DFT results

K2Na2SiSe4 (P-4, No. 81) was studied in r²SCAN+rVV10, where its volume of the unit cell equals 510.7 Å³ and its number of formula units Z equals 2. Within DFT (r2SCAN), Y2RhCu (Amm2) is found to have a volume of the unit cell of 170.7 Å³ and a number of atoms in the cell of 8. Sc4TlIn3Se8 (R-3m, No. 166) was studied in hybrid DFT (HSE06), where its volume of the unit cell (hexagonal axes, 48 atoms) equals 1238 Å³. Within DFT (r2SCAN), SbTe (P-3m1) is found to have a volume of the unit cell (Z = 6) of 404.6 Å³. aluminum (P6/mmm, No. 191) was studied in hybrid DFT (HSE06), where its volume of the unit cell equals 18.60 Å³ and its number of atoms in the cell equals 1. OsO2 (P42/mnm) was studied in revTPSS, where its volume of the unit cell (6 atoms) equals 64.32 Å³. Mo3Ni3Ge2Si (P-6, No. 174) was studied in DFT (PBEsol), where its volume of the unit cell (Z = 1) equals 117.0 Å³. ScGeTe3 (R-3, No. 148) was studied in DFT (r2SCAN), where its volume of the unit cell (hexagonal axes) equals 976.8 Å³, its number of formula units Z equals 6 and its volume per atom equals 32.56 Å³.